First-principles data

Compound, Space group, System, Functional, Remark, Result, experiment
La4YSn3, I4/mcm, -, r²SCAN, "metallic, and in good metals electrons carry most of the heat", B/G ratio 2.55; v_l 3.44 km/s; transverse wave speed c_T 1.75 km/s; Debye sound velocity v_D 1.96 km/s; Debye temperature T_D 184 K; minimum lattice contribution to the thermal conductivity 0.38 W/m-K, -
InVO2, C2/m, -, r²SCAN+U, -, mean atoms-in-molecules (AIM) charge on In 0.67 e; mean atoms-in-molecules (AIM) charge on V 1.94 e; mean atoms-in-molecules (AIM) charge on O -1.30 e, -
CdHgSe2, P4/nmm, 2 + 2 superlattice, HSE, -, calculated band gap 0.0 eV, -
La4Cu2F, I4/mmm, -, r²SCAN, -, bulk elastic modulus 53 GPa, -
Sr3Ni7B2, R-3m, -, r²SCAN, -, electric field gradient V_zz at B -0.25 ×10²¹ V/m²; asymmetry parameter η of the B EFG tensor 0.00; B NQCC (absolute value) 0.247 MHz; highest B NQR frequency 0.124 MHz, -
MgAg2GeTe4, I-42m, "(100) facet, 9.5 Å thin film", GGA-PBEsol, -, surface energy per unit area 0.5 J/m², -
Cs2Cd2SnTe4, C2/m, -, r²SCAN+rVV10, -, E above hull 19 meV per atom; cohesive energy E_c 2.76 eV per atom; density ρ 5.49 g/cc; formation energy with SOC -0.781 eV per atom, -
Y3MgAl2, P4/mmm, -, r²SCAN, -, electron occupation of the 4d subshell per yttrium atom 2.3; barycentre of the filled part of the Y 4d band referenced to the Fermi energy -1.67 eV; electron occupation of the 3p subshell per aluminum atom 2.3; barycentre of the filled part of the Al 3p band referenced to the Fermi energy -2.06 eV, -
Zr10Si3Sb3, P-62m, -, r²SCAN, -, C_abs/V of a small sphere in water (400–700 nm) 15 μm²/μm³; C_abs/V of a small sphere in water (700–1350 nm) 5.0 μm²/μm³, -
HgZn2Te3, Cc, -, r²SCAN+rVV10, -, modulus of rigidity (G) 21 GPa; elastic modulus 54 GPa, -
Ca2Mg2GeSi, P4mm, "Al on Mg's site, in the growth that favours it most", r²SCAN with HSE06 band edges, -, formation energy (E_F = E_g/2) 0.14 eV, -
Pna21 CdP2(100) on C2/c Ta2O5(110), -, -, r²SCAN+rVV10 with HSE06 band edges, -, valence-band offset (CdP2 minus Ta2O5) 2.74 eV; conduction-band offset (CdP2 minus Ta2O5) 0.17 eV, -
ZrPd5Zn, P4/mmm, -, r²SCAN, -, ε′(633 nm) 23; imaginary relative permittivity (2nk) at 633 nm 17, -
wurtzite AlP, P63mc, -, r²SCAN, -, "lowest Γ-point phonon frequency excluding acoustic modes (imaginary reported as negative) 111.7 cm⁻¹; directionally averaged lattice thermal conductivity κ_L at room temperature 96.75 W/m-K; κ_L (⊥ c, 300 K) 99.45 W/m-K; lattice thermal conductivity parallel to c (300 K) 91.33 W/m-K; isotropic average of the lattice thermal conductivity tensor at room temperature in the absence of isotopic disorder 96.75 W/m-K", "AlP (F-43m): thermal conductivity 0.9 W/(cm K), or 90 W/(m K) (300 K); AlP (zincblende, F-43m): thermal conductivity 0.9 W/(cm K), thermal conductivity 90 W/(m K) (298 K)"
FeCo2Ge2, Pmma, -, r²SCAN, -, Fe local moment 2.75 μ_B, -
TiV3Mn4, C2/m, -, MS-B86bl, doubtful: it includes the strain energy of another functional's geometry, formation energy from the elements -0.3 eV per atom, -